DFT results

CeInGa₂I₆ [R3] by r2SCAN+U → magnetic moment 1.0 μB/formula unit
FeCoPd [Pmm2] by DFT (PBEsol) (remark: another spin order may be lower) → total spin moment 4.96 μB/formula unit
MnS₃ [P2₁/m] by DFT (PBE) → magnetic moment 0.00 μB/formula unit
NaCl-type CeAs by r2SCAN meta-GGA (remark: the magnetic order is undecided) → total magnetic moment per formula unit 0.00 μB
NaLi₁₁Ag₆BiSb₅ [P4̄m2] by r2SCAN meta-GGA → total magnetic moment per formula unit 0.00 μB
YNbN2Br2 [P2/c] by r2SCAN+rVV10 → total spin moment per formula unit 0.00 μB
ScVB₂O₆ [R3̄] by r2SCAN meta-GGA → magnetic moment per formula unit 2.0 μB
Zn₇In₂Te₉ [P3m1] by r2SCAN meta-GGA → net magnetisation 0.00 μB per formula unit